Simulation summary

Ra5Nb2O9(O2) in Cm | r²SCAN | net moment 0.00 μB/formula unit
TaMn in Cmmm | PW91 (remark: another spin order may be lower) | net moment 0.69 μB/formula unit
Pr2Er3Se6 in C2/m | r2SCAN+rVV10 (remark: 4f moments left out) | net moment 0.00 μB/formula unit
Sc2Cr4Al3C3 in C2/c | r²SCAN | net moment 0.00 μB/formula unit
A15 Nb3Ir | revTPSS | net moment 0.00 μB/formula unit
Sr2HfRuO6 in I4/m | AM05 | net moment 2.00 μB/formula unit
LuRuO4 in C2/c | r²SCAN | net moment 0.00 μB/formula unit
Cu2MgSiSeS3 in Cm | HSE06 | net moment 0.00 μB/formula unit
Y3CoAg in P-1 | r²SCAN | net moment 0.00 μB/formula unit
MnO2 in Pnnm | HSE12s | net moment 0.00 μB/formula unit
Ba2CdAs2 in Cmc21 | r2SCAN+rVV10 | net moment 0.00 μB/formula unit
Eu2FeH6 in Fm-3m | r²SCAN | net moment 14.00 μB/formula unit
Ti8Co3Ag in P4/mmm | r²SCAN | net moment 1.62 μB/formula unit
In2SiS4 in I222 | r2SCAN+rVV10 | net moment 0.00 μB/formula unit
Zr2Mn5Sn3 in Cm | r²SCAN (remark: the magnetic order is undecided) | net moment 0.00 μB/formula unit
LiYbW2O8 in P2/c | LDA | net moment 1.00 μB/formula unit
Mn3B4 in Immm | r²SCAN | net moment 7.03 μB/formula unit
ZrTa2N in P4/nmm | r²SCAN | net moment 0.00 μB/formula unit
K2BaCu(NO2)6 in Fmmm | r²SCAN | net moment 1.00 μB/formula unit
MgMnBi2 in P-3m1 | r²SCAN | net moment 3.4 μB/formula unit
Li6Mn2O5F3 in Cc | HSE06 | net moment 0.00 μB/formula unit
BaEuAg2Cu2Ge4 in C222 | GGA-PBEsol (remark: another spin order may be lower) | net moment 6.75 μB/formula unit
Ra2ZnTeO6 in P63mc | r²SCAN | net moment 0.00 μB/formula unit
Mo3SeF24 in Fm-3m | optB86b-vdW | net moment 0.00 μB/formula unit
Hf4VSn3 in I4/mcm | r²SCAN | net moment 0.00 μB/formula unit
YAuRu2O6 in P1 | r²SCAN (remark: the magnetic order is undecided) | net moment 0.16 μB/formula unit
VS2 in I-4m2 | r²SCAN | net moment 1.00 μB/formula unit
YFe4Al8 in I4/mmm | r²SCAN | net moment 7.06 μB/formula unit
Li5Tl2 in R-3m | r²SCAN | net moment 0.00 μB/formula unit
CsOsF6 in R-3m | r2SCAN+rVV10 (remark: other calculations of this phase find no net moment) | net moment 3.00 μB/formula unit
BiRuAl2O6 in R3 | GGA-PBE (remark: another spin order may be lower) | net moment 1.0 μB/formula unit
NaBF4 in Pnma | r²SCAN | net moment 0.00 μB/formula unit